LaAg2Au2 (C2/m) by r²SCAN => bulk modulus 83 GPa
silver palladium oxide Ag2PdO2 (Immm, orthorhombic), (011) face, Ag termination above O, from the bulk band edges by HSE06 => surface ionization energy 6.06 eV
potassium barium americium oxide KBaAmO4 (I4mm, tetragonal) by r²SCAN => cohesive energy 4.99 eV/atom, density 6.48 g/cm³, formation energy with spin-orbit coupling -2.712 eV/atom
LaCu3 intermetallic (Pnma, orthorhombic) by r²SCAN => resistivity times mean free path along worst axis 30.3 ×10⁻¹⁶ Ω m²
monoclinic HfO2 (P21/c), Al on Hf's site next to Sn on Hf's site by HSE06 (remark: the host may rearrange around Al_Hf–Sn_Hf(+1); shallow levels aren't counted) => highest stable charge 1 e
CrRuRhGa (F-43m) by r²SCAN => log moment slope with log volume 1.06, hydrostatic bulk modulus 227 GPa
WNi3 intermetallic (I4/mmm, tetragonal) by vdW-DF2 => volume 12.8 Å³ per atom
Ag2GeTe2S (Cmc21) by r2SCAN+rVV10 => electron mass (along c) 0.076 m_e, electron mass (along b) 0.15 m_e, electron mass (along a) 0.18 m_e
ZrTaCo intermetallic (Fmmm, orthorhombic) by MACE-MPA-0 (machine-learned potential) => formation energy -0.22 eV per atom
Sc12Co6Sn (Im-3) by r²SCAN => magnetisation 0.015 T, spin polarisation at Fermi level 15 %
TbNb6Sn6 intermetallic (P6/mmm, hexagonal) by r²SCAN => electrons per atom (filled shells, Sn 5p) 2.7, band centre from the Fermi level (filled shells, Sn 5p) -2.71 eV
alpha-MoGe2, at a temperature of 600 K by r²SCAN (remark: metallic, and in good metals electrons carry most of the heat; the lattice part leaves out scattering by electrons, so may be too high) => lattice thermal conductivity (a) 8.1 W/(m K), lattice thermal conductivity (b) 9.0 W/(m K), lattice thermal conductivity (c) 7.3 W/(m K)